Experimental results

composition & method & Sommerfeld coefficient [mJ/(mol K²)] \\
\hline
ZrV2H1.3 & experiment & 13.8 \\
WB & experiment & 2.12 \\